Calculated properties

ZnIrRhZr (F-43m, No. 216) by r2SCAN → plasma energy 2.58 eV, vF,rms 6.01 ×10⁵ m/s, product of resistivity and mean free path 47.4 ×10⁻¹⁶ Ω m²
GaCo9V2 (P4/mmm, No. 123) by r2SCAN → plasma energy 3.27 eV, vF,rms 2.51 ×10⁵ m/s, product of resistivity and mean free path 12.8 ×10⁻¹⁶ Ω m², min. plasma freq. 1.97 eV, Drude plasma energy (maximum over directions) 3.75 eV, ρλ along the most favorable axis 9.54 ×10⁻¹⁶ Ω m²
RuCuO4 (Pnc2, No. 30) by r²SCAN+U → plasma energy 1.66 eV, vF,rms 1.67 ×10⁵ m/s, product of resistivity and mean free path 32.7 ×10⁻¹⁶ Ω m², min. plasma freq. 0.80 eV, Drude plasma energy (maximum over directions) 2.27 eV, ρλ along the most favorable axis 18.4 ×10⁻¹⁶ Ω m²
RuMnCr2 (Pmmm, No. 47) by r2SCAN → plasma energy 3.68 eV, vF,rms 3.35 ×10⁵ m/s, product of resistivity and mean free path 14.5 ×10⁻¹⁶ Ω m², min. plasma freq. 3.52 eV, Drude plasma energy (maximum over directions) 3.91 eV, ρλ along the most favorable axis 12.3 ×10⁻¹⁶ Ω m²